First-principles data

According to DFT-r2SCAN, cubic ordered GaSb0.25As0.75 (#215) has a band gap's slope at 300 K (by thermal expansion) of -0.09 meV/K, a band gap's zero point shift (by thermal expansion) of -17 meV and a band gap's shift at 300 K (by thermal expansion) of -30 meV.
At the r²SCAN+rVV10 with HSE06 band edges level, AgMg (110)/polar orthorhombic hafnia-type ZrO2 (110) shows an electron barrier of 1.21 eV.
According to DFT (LDA), tetragonal intermetallic U2Co2In (#127) has a shear modulus of 55 GPa and a Young's modulus of 148 GPa.
According to DFT-r2SCAN, triclinic Zn2ScSbS5O (#1) (remark: doubtful) has a static dielectric constant of 21.5.